Q: What does r²SCAN give for Au2PdSn (P-6m2)?
A: The volume is 21 Å³/atom.

Task: estimate the r²SCAN, harmonic result for LiBO2 (Cmc21).
Answer: lowest optical phonon at Γ (negative if imaginary) by r2SCAN 70 cm⁻¹, highest phonon at Γ without the LO shift by r2SCAN 1495 cm⁻¹, lowest phonon among the waves that double the cell (negative if imaginary) by r2SCAN -21 cm⁻¹ and top of the phonon spectrum by r2SCAN 1602 cm⁻¹